Computed values

According to DFT (r2SCAN), Sr2Ga3Al4Si [P-4m2] has an interband ε2 (3 eV) of 20 and an interband ε2 (5 eV) of 4.9.
At the DFT (r2SCAN) level, TiVW6 [P4/mmm] shows an interband ε2 (0.5 eV) of 64, an interband ε2 (0.75 eV) of 35, an interband ε2 (1 eV) of 24, an interband ε2 (1.25 eV) of 28, an interband ε2 (1.5 eV) of 29 and an interband ε2 (2 eV) of 23.